Simulation summary

ilmenite-type LiTaO3 in R-3
functional: PBE0
unit cell volume (hexagonal axes, 30 atoms): 337.5 Å³

In4Hf2WO12 in P1
functional: r2SCAN meta-GGA
volume of the conventional unit cell: 230.9 Å³
number of formula units Z: 1

Cd5Te4Se in I-4
functional: r2SCAN+rVV10
unit cell volume: 665.2 Å³
number of formula units Z: 2
volume per atom: 33.26 Å³

Mn2PdFe9 in P4/mmm
functional: DFT (PBEsol)
unit-cell volume (Z = 1): 134.7 Å³

LiCuAsO4 in Imma
functional: r2SCAN meta-GGA
unit cell volume: 278.0 Å³
number of atoms in the cell: 28

MoSi2C3 in P6_3mc
functional: DFT-LDA
unit cell volume: 130.8 Å³
number of atoms in the cell: 12

Ga4PSb3 in P-43m
functional: PBEsol+D3(BJ)
cell volume V: 204.5 Å³
number of formula units Z: 1

Ti2PdN in R3m
functional: PET-OMAD-S (machine-learned potential)
volume of the conventional unit cell (hexagonal axes): 148.2 Å³
number of atoms in the cell: 12

BaSr2TaN3 in Amm2
functional: HSE06 hybrid DFT
conventional cell volume: 592.4 Å³
number of atoms in the cell: 28
volume per atom: 21.16 Å³

La2Pt4ZnAg3 in C222
functional: HSE06 hybrid DFT
unit cell volume: 412.7 Å³
number of formula units Z: 2

SrPF in Cmcm
functional: HSE06 hybrid DFT
unit cell volume (12 atoms): 230.8 Å³

K2MoO4 in P-3m1
functional: r2SCAN meta-GGA
unit cell volume: 263.6 Å³
number of atoms in the cell: 14
volume per atom: 18.83 Å³